CuAu₄Zn₄ (I4/mmm, tetragonal) was studied in DFT (r2SCAN), where its real part ε_1 of the complex permittivity for 633 nm light equals -17 and its imaginary part of the relative permittivity at 633 nm equals 11.
A zirconium interstitial (Zrᵢ) in Ca₂ZrO₄ (Pbam, orthorhombic) was studied in DD-RSH-CAM (remark: further charges may be stable), where its ε(+1/0) − E_v equals 6.07 eV and its E_c − ε(+1/0) equals 0.87 eV.
Within MGGAC, ordered Ga₂Sb₀.₅As₀.₅Bi (I-4, tetragonal) is found to have a directional harmonic mean hole mass ⟨1/m_h*⟩⁻¹ of 0.070 m₀.
Within DFT (r2SCAN), the (0001) surface of HfTa2 (P63/mmc) is found to have a surface formation energy of 2.4 J/m^2.
Within r2SCAN+U ΔSCF, scaled to measurement, π-lutetium orthoborate is found to have an estimated E_abs (Ce³⁺, lowest 4f→5d) of 3.39 eV.
Within r2SCAN+DMFT at 600 K, paramagnetic, Ca₂VO₃ (P-3m1, trigonal) (double counting: following, kelvin: 600) is found to have an E_g (DMFT, paramagnetic) of 3.4 eV, a largest long-lived local moment of the paramagnet along a single axis from dynamical mean-field theory of 2.91 μB and a max. local √⟨m_z²⟩ (DMFT) of 2.99 μB.
NaTlTe (P4/nmm, tetragonal) was studied in r2SCAN's bands fitted to HSE06's (with spin-orbit coupling), where its SOC-included HSE06 gap of the input bands equals 1.34 eV.
Within r2SCAN with HSE06 band edges, pentamolybdenum trisilicide on a silicon(111) substrate, with segregated Bi (remark: this method failed its lab check) is found to have an n-SBH of 0.52 eV and a p-SBH of 0.60 eV.